{"formula": "tetragonal In4CuAu", "sg": "P4/mmm, no. 123", "xc": "r2SCAN", "unit cell volume (6 atoms) [Å³]": 133.2, "volume per atom [Å³]": 22.20}
{"formula": "rhombohedral Zn4STe3", "sg": "R3m, no. 160", "xc": "PET-OMAD-S (machine-learned potential)", "unit cell volume (hexagonal axes) [Å³]": 617.5, "number of atoms in the cell": 24}
{"formula": "tetragonal SnCrCuS4", "sg": "P4_122, no. 91", "xc": "r2SCAN", "unit cell volume (28 atoms) [Å³]": 528.1}
{"formula": "cubic AlPdLi2", "sg": "F-43m, no. 216", "xc": "OFR2", "unit cell volume [Å³]": 222.1, "number of formula units Z": 4}
{"formula": "trigonal MoAgIrRu", "sg": "P3m1, no. 156", "xc": "PBE", "unit cell volume (Z = 1) [Å³]": 61.44}
{"formula": "InOOH-type scandium oxide hydroxide", "xc": "r2SCAN0", "unit cell volume [Å³]": 74.88, "number of formula units Z": 2, "volume per atom [Å³]": 9.360}
{"formula": "trigonal GaScN2", "sg": "P3m1, no. 156", "xc": "SevenNet-0 (machine-learned potential)", "unit cell volume [Å³]": 53.04, "number of formula units Z": 1, "volume per atom [Å³]": 13.26}
{"formula": "monoclinic LiTa2", "sg": "P2_1/m, no. 11", "xc": "r2SCAN", "unit cell volume [Å³]": 107.7, "number of atoms in the cell": 6}
{"formula": "hexagonal PbHSeBr", "sg": "P6_3mc, no. 186", "xc": "r2SCANh", "unit cell volume (Z = 2) [Å³]": 226.8, "volume per atom [Å³]": 28.35}
{"formula": "LiIrSn2", "sg": "Fm-3m", "xc": "optB86b-vdW", "unit cell volume (Z = 4) [Å³]": 282.6}
{"formula": "RbSrLaMoO6", "sg": "F-43m", "xc": "PBEsol", "unit cell volume (Z = 4) [Å³]": 621.7}
{"formula": "rhombohedral SnSi4", "sg": "R3m, no. 160", "xc": "PET-OMat-S (machine-learned potential)", "unit cell volume (hexagonal axes, 30 atoms) [Å³]": 695.1, "volume per atom [Å³]": 23.17}
{"formula": "orthorhombic Zn2Ca3Sr3", "sg": "Pmmm, no. 47", "xc": "PBEsol", "unit cell volume [Å³]": 567.9, "number of atoms in the cell": 16, "volume per atom [Å³]": 35.50}
{"formula": "monoclinic SnSi3C4", "sg": "Cm, no. 8", "xc": "PBEsol", "unit cell volume [Å³]": 185.5, "number of formula units Z": 2}
{"formula": "tetragonal PtCdBa", "sg": "P4/nmm, no. 129", "xc": "SOGGA", "unit cell volume (6 atoms) [Å³]": 154.3, "volume per atom [Å³]": 25.71}
{"formula": "triclinic TiAg4GeS6", "sg": "P1, no. 1", "xc": "PBEsol", "unit cell volume (Z = 1) [Å³]": 257.9}
{"formula": "CaGeO3 wollastonite", "sg": "P-1", "xc": "r2SCAN", "unit cell volume [Å³]": 434.1, "number of atoms in the cell": 30}
{"formula": "monoclinic Mn2STe", "sg": "Cm, no. 8", "xc": "MACE-MPA-0 (machine-learned potential)", "remark": "doubtful: it relaxed to a cell whose proportions differ from the given one's by over 8%", "unit cell volume [Å³]": 219.7, "number of atoms in the cell": 8}
{"formula": "triclinic In2ZnMgSi2N6", "sg": "P1, no. 1", "xc": "r2SCAN", "unit cell volume [Å³]": 143.4, "number of formula units Z": 1}
{"formula": "tetragonal bismuth oxysulphide (Bi2O2S)", "sg": "I4/mmm, no. 139", "xc": "PET-OMat-S (machine-learned potential)", "unit cell volume [Å³]": 181.1, "number of atoms in the cell": 10}
{"formula": "Bi5SbTe2S7", "sg": "Cm", "xc": "r2SCAN+D3(BJ)", "unit cell volume (30 atoms) [Å³]": 836.4}
{"formula": "gamma-Ge3N4", "sg": "Fd-3m", "xc": "PET-MAD-S 1.6 (machine-learned potential)", "unit cell volume [Å³]": 552.6, "number of formula units Z": 8}
{"formula": "monoclinic MnCa3C4", "sg": "C2/m, no. 12", "xc": "HSEsol", "unit cell volume (Z = 2) [Å³]": 249.2}
{"formula": "wurtzite gallium mononitride", "xc": "HSE06", "unit cell volume (4 atoms) [Å³]": 45.48}
{"formula": "tetragonal vanadium(II) oxide (VO)", "sg": "P4/nmm, no. 129", "xc": "MS-PBEl", "unit cell volume (4 atoms) [Å³]": 35.94}
{"formula": "monoclinic Sn3Ge2SiN8", "sg": "C2/m, no. 12", "xc": "PBEsol", "unit cell volume [Å³]": 315.5, "number of formula units Z": 2}
{"formula": "monoclinic Sb4S3Te3", "sg": "P2/m, no. 10", "xc": "r2SCAN+D3(BJ)", "unit cell volume [Å³]": 284.8, "number of atoms in the cell": 10, "volume per atom [Å³]": 28.48}
{"formula": "orthorhombic PtGeF4", "sg": "Pmn2_1, no. 31", "xc": "r2SCAN", "unit cell volume (Z = 2) [Å³]": 178.2, "volume per atom [Å³]": 14.85}
{"formula": "triclinic TlRb3CsBr5", "sg": "P1, no. 1", "xc": "r2SCAN", "unit cell volume (10 atoms) [Å³]": 421.1, "volume per atom [Å³]": 42.11}
{"formula": "Heusler Pd2ZrAl", "sg": "Fm-3m", "xc": "PBE", "unit cell volume (16 atoms) [Å³]": 269.8, "volume per atom [Å³]": 16.86}
{"formula": "MgAg4Cd3", "sg": "R-3m", "xc": "PBEsol", "unit cell volume (hexagonal axes) [Å³]": 433.7, "number of formula units Z": 3, "volume per atom [Å³]": 18.07}
{"formula": "tetragonal Ti2SiAsTe2", "sg": "P-4m2, no. 115", "xc": "r2SCAN", "unit cell volume [Å³]": 130.5, "number of atoms in the cell": 6, "volume per atom [Å³]": 21.75}